Calculated properties

AsBa (space group #189) / r2SCAN+rVV10 / average volume of barium atoms by Bader partitioning 30.9 Å3 / average volume of arsenic atoms by Bader partitioning 40.6 Å3
K3Tl3H4F2 (space group C2) / HSE12s / calculated minimum vertical band gap 0.706 eV
MoP (space group P-6m2) / r2SCAN, intrinsic part, bands filled at 300 K / collinear spin Hall conductivity from r2SCAN with spins parallel to the spin current 88 ħ/e S/cm / intrinsic spin Hall conductivity calculated with r²SCAN 264 ħ/e S/cm
NaSm3SiS7 (space group No. 173) / r2SCAN (remark: signs depend on the cell's orientation) / r$_{33}$ -1.48 pm/V / r$_{13}$ 0.93 pm/V / r$_{41}$ -0.17 pm/V / r$_{51}$ 0.04 pm/V
GaMg$_{4}$Sr (space group #63) / r2SCAN / average volume of strontium atoms by Bader partitioning 22.4 Å3 / average volume of magnesium atoms by Bader partitioning 20.6 Å3 / average volume of gallium atoms by Bader partitioning 49.4 Å3
In$_{2}$Pt$_{2}$Sc (space group #164) / r2SCAN+rVV10 / weighted surface energy of the Wulff shape 1.45 J/m2 / fraction of the Wulff shape covered by the predominant {hkl} family 19 % / flatness of the Wulff polyhedron 1.1 / elongation of the crystal's equilibrium form 1 / Wulff crystal sphericity 0.94 / 5 nm particle formation energy -0.670 eV/atom
NbV2Ru (space group Fm-3m) / r2SCAN / C$_{11}$ 412 GPa / C$_{12}$ 138 GPa / C$_{44}$ 72.3 GPa
Fm-3m Ar(100) on Pm-3m CsPbCl3(100) / r2SCAN+rVV10 with HSE06 band edges / VBO (Ar − CsPbCl$_{3}$) -5.96 eV
ordered Hf$_{0.25}$Zr$_{0.75}$Se$_{3}$ (space group #8), -3% uniaxial strain along [010] / r2SCAN+D3(BJ) / atomic volume 23.5 Å3/atom
elpasolite Rb2NaAlF6 (space group Fm-3m) / AFQMC on cohesion (with the RPA's size correction) / atomisation energy per atom calculated with AFQMC 4.63 eV/atom / correlation share of E$_{coh}$ 26 %
Au$_{10}$BiGa$_{2}$ (space group #2) / r2SCAN / number of 6s electrons per bismuth atom in filled states 1.9 / barycentre of the filled part of the Bi 6s band referenced to the Fermi energy -10.90 eV / number of 6p electrons per bismuth atom in filled states 3.1 / barycentre of the filled part of the Bi 6p band referenced to the Fermi energy -3.17 eV
O$_{4}$SbSc (space group #65) / r2SCAN / energy separation ΔE to the next valence band 0.62 eV
YCu3Ga2 (space group Cmmm) / r2SCAN / C$_{44}$ 73.7 GPa / C$_{55}$ 60.7 GPa / C$_{66}$ 58.8 GPa
Cl$_{6}$KPbY (space group #163) / r2SCAN+rVV10 / number of 3p electrons per chlorine atom in filled states 5.5 / centre of gravity of the occupied Cl 3p states with respect to the top of the valence band -1.54 eV
BaSrBiF (space group P4/nmm) / SCAN+rVV10 (remark: doubtful) / average electron effective mass 1.18 m₀
O$_{9}$Re$_{2}$V (space group #36) / r2SCAN+U+rVV10 / bulk modulus 37 GPa